DFT results

rhombohedral SrAuAg₂ (space group R3m, #160) by r²SCAN -> unit cell volume (hexagonal axes) 295.4 Å³, number of atoms in the cell 12, volume per atom 24.61 Å³
monoclinic Ga₃PTe₃ (space group Pc, #7) by r²SCAN -> unit cell volume 387.7 Å³, number of atoms in the cell 14, volume per atom 27.69 Å³
tetragonal SnSi₂ (space group I4₁/amd, #141) by PET-OMat-S (machine-learned potential) -> unit cell volume (12 atoms) 301.0 Å³
hexagonal Pd₆As₂Te (space group P-62m, #189) by PBEsol -> unit cell volume 143.4 Å³, number of formula units Z 1, volume per atom 15.93 Å³
hexagonal CdIn₂GeO₆ (space group P-6m2, #187) by PBEsol -> unit cell volume (Z = 1) 130.9 Å³
trigonal In₃NP₂ (space group P3m1, #156) by r²SCAN -> cell volume V (Z = 1) 133.1 Å³, volume per atom 22.18 Å³
BaRh6Ge3Si (space group P-6m2) by r²SCAN -> unit-cell volume 174.0 Å³, number of formula units Z 1
TaNbW10 (space group P-1) by PET-MAD-S 1.6 (machine-learned potential) -> cell volume V 195.1 Å³, number of atoms in the cell 12, volume per atom 16.25 Å³
monoclinic ZrMoO₂Cl₄ (space group C2/m, #12) by r2SCAN+D4 -> unit cell volume 339.0 Å³, number of atoms in the cell 16, volume per atom 21.19 Å³
TiIrCuGa (space group F-43m) by LDA -> unit cell volume (Z = 4) 215.9 Å³
orthorhombic Cs₄Sn₂Cl₄IBr₃ (space group Amm2, #38) by r²SCAN -> cell volume (28 atoms) 1144 Å³, volume per atom 40.85 Å³
tetragonal GeSiO₄ (space group I-4, #82) by MACE-MPA-0 (machine-learned potential) -> unit cell volume 195.3 Å³, number of formula units Z 2
trigonal NaRhTe₂ (space group P-3m1, #164) by PBEsol -> conventional cell volume 98.89 Å³, number of formula units Z 1
tetragonal La₂NiAlO₆ (space group P4/mmm, #123) by CHGNet 0.3.0 (machine-learned potential) -> unit cell volume (Z = 1) 113.5 Å³
cubic MoCu₃Se₄ (space group P-43m, #215) by r²SCAN -> unit cell volume (Z = 1) 176.1 Å³, volume per atom 22.02 Å³
orthorhombic Pb₂SnSe₃ (space group Pmmn, #59) by r²SCAN -> cell volume (Z = 2) 347.9 Å³, volume per atom 28.99 Å³
trigonal CaBeNH (space group P3m1, #156) by r²SCAN -> volume of the conventional unit cell 40.98 Å³, number of formula units Z 1, volume per atom 10.24 Å³
rhombohedral Sb₂B₂N₃P (space group R3m, #160) by rev-vdW-DF2 -> unit-cell volume (hexagonal axes, Z = 3) 295.0 Å³, volume per atom 12.29 Å³
triclinic ZnHgC₄N₄Se₃S (space group P1, #1) by PBEsol -> volume of the conventional unit cell 305.6 Å³, number of formula units Z 1
orthorhombic Ta₂Se₅ (space group Cmmm, #65) by MACE-MPA-0 (machine-learned potential) -> cell volume (14 atoms) 394.1 Å³, volume per atom 28.15 Å³
monoclinic Cu₂CdSnSe₃Te (space group Cm, #8) by r²SCAN -> volume of the conventional unit cell (16 atoms) 414.7 Å³
In5AlN6 (space group P3m1) by GFN1-xTB (tight binding) -> cell volume (12 atoms) 198.6 Å³
monoclinic La₂NbReN₆ (space group Pc, #7) by r2SCAN+rVV10 -> unit cell volume 260.6 Å³, number of atoms in the cell 20
tetragonal Ra₄PbTe₅ (space group I4/mmm, #139) by r2SCAN+rVV10 -> unit-cell volume 891.8 Å³, number of atoms in the cell 20
rhombohedral Bi₂Se₂Te (space group R3m, #160) by PET-OMat-S+D3(BJ) (machine-learned potential) -> unit cell volume (hexagonal axes, 15 atoms) 450.9 Å³
monoclinic InGaAl₂O₆ (space group Cm, #8) by PBE -> unit cell volume 223.4 Å³, number of atoms in the cell 20
cubic Zn₄SeS₃ (space group P-43m, #215) by Stillinger-Weber (force field) -> cell volume V 166.5 Å³, number of formula units Z 1
monoclinic CaZnCdGaAl (space group C2, #5) by HSE06 -> cell volume (Z = 2) 210.7 Å³
tetragonal SrTaO₂N (space group P4/mbm, #127) by PBE -> cell volume V (Z = 2) 132.4 Å³
NaCl-type CuBr by HSEsol -> volume of the unit cell 149.8 Å³, number of atoms in the cell 8, volume per atom 18.72 Å³
tetragonal Fe₄CuAl₅ (space group P4/mmm, #123) by PBEsol -> cell volume 117.6 Å³, number of formula units Z 1
YSc4GaN6 (space group Pmmm) by PBEsol -> unit cell volume 137.5 Å³, number of atoms in the cell 12, volume per atom 11.46 Å³